HSE06 + spin-orbit coupling gives the junction between Si₁₋ₓGeₓ (x = 0.90625) and MgS₁₋ₓSeₓ (x = 0.5), coherently strained to (110)-oriented GaAs a hole barrier from Si₀.₀₉₃₇₅Ge₀.₉₀₆₂₅ into MgS₀.₅Se₀.₅ of 2.70 eV, a computed Eg(Si₀.₀₉₃₇₅Ge₀.₉₀₆₂₅) of 0.745 eV and a computed Eg(MgS₀.₅Se₀.₅) of 3.84 eV.
HSE06 + spin-orbit coupling gives the junction between AlₓGa₁₋ₓN (x = 0.8125) and In₀.₀₆₂₅Al₀.₀₆₂₅Ga₀.₈₇₅N, coherently strained to (0001)-oriented GaN (remark: this method failed a lab check: barrier for holes) a hole barrier from Al₀.₈₁₂₅Ga₀.₁₈₇₅N into In₀.₀₆₂₅Al₀.₀₆₂₅Ga₀.₈₇₅N of -0.473 eV.
a dielectric-dependent hybrid + spin-orbit coupling predicts that the junction between PbSnₓTi₁₋ₓO₃ (x = 0.5) and strontium hafnate, coherently strained to (001)-oriented SrHfO₃ has a hole barrier from PbSn₀.₅Ti₀.₅O₃ into SrHfO₃ of 1.184 eV, a computed Eg(PbSn₀.₅Ti₀.₅O₃) of 3.014 eV and a computed Eg(SrHfO₃) of 6.437 eV.
a dielectric-dependent hybrid + spin-orbit coupling predicts that the junction between strontium stannate and PbHfₓTi₁₋ₓO₃ (x = 0.75), coherently strained to (001)-oriented KNbO₃ has a hole barrier from SrSnO₃ into PbHf₀.₇₅Ti₀.₂₅O₃ of -1.60 eV, a computed Eg(SrSnO₃) of 4.49 eV and a computed Eg(PbHf₀.₇₅Ti₀.₂₅O₃) of 3.01 eV.